First-principles data

crystal & symmetry & functional & result \\
\hline
HfMoS$_{4}$ & C2/m, monoclinic & rev-vdW-DF2 & unit cell volume 232.6 Å³; number of atoms in the cell 12; volume per atom 19.38 Å³ \\
MoNi$_{3}$ & Pm$\bar{3}$n, cubic & rev-vdW-DF2 & unit cell volume 95.10 Å³; number of formula units Z 2 \\
CaCuIn & Pnma & r²SCAN & unit cell volume (12 atoms) 264.7 Å³ \\
Zn2N & Pnnm & PET-OMat-S (machine-learned potential) & unit cell volume (6 atoms) 75.98 Å³ \\
La2PdNiSn2 & P-6m2 & AM05 & unit cell volume (Z = 1) 140.1 Å³ \\
C$_{6}$H$_{4}$BBrO$_{2}$ & C2/c, monoclinic & HSE06+D3 & unit cell volume 683.0 Å³; number of formula units Z 4 \\
AgCa$_{2}$GaSe$_{4}$ & I$\bar{4}$2m, tetragonal & r²SCAN & unit cell volume 479.6 Å³; number of formula units Z 2 \\
Cu$_{6}$RuPdN$_{2}$ & P4/mmm, tetragonal & GGA-PBE & unit cell volume (Z = 1) 117.3 Å³ \\
IrCo3Si4 & Pm & GGA-PBEsol & unit cell volume 95.85 Å³; number of atoms in the cell 8 \\
YGa$_{2}$Sc$_{9}$N$_{12}$ & C2/m, monoclinic & MACE-MPA-0+D3(BJ) (machine-learned potential) & unit cell volume 538.3 Å³; number of atoms in the cell 48 \\
Ru2NiGeSi2 & P4/mmm & r²SCAN & unit cell volume 74.06 Å³; number of formula units Z 1 \\
L10 NiFe & P4/mmm & MS2 & unit cell volume 22.01 Å³; number of atoms in the cell 2 \\